Calculated properties

Mg<sub>6</sub>CdZnO<sub>8</sub> (space group P4/mmm, No. 123) was studied in GW (G0W0@r2SCAN), where its calculated bandgap energy equals 3.70 eV. Within PBEsol+DMFT, D022 VPt3 (space group I4/mmm) (-1.2% biaxial strain in the (001) plane) is found to have a calculated bandgap energy of 0.00 eV. ferroelectric tin hypothiodiphosphate was studied in r2SCAN+D4, where its calculated bandgap energy equals 2.24 eV. Cs<sub>2</sub>PbF<sub>6</sub> (10-10) (space group P-3m1, No. 164) (11.1 Å film) was studied in DFT (PBEsol), where its calculated bandgap energy equals 3.82 eV.